PBE predicts that BeO<sub>2</sub>SZr (space group C222<sub>1</sub>) has a volume of the unit cell (20 atoms) of 223.2 Å³.

r2SCAN gives Co<sub>2</sub>Si<sub>2</sub>Ti (space group I4/mmm) a unit cell volume of 125.7 Å³ and a number of formula units Z of 2.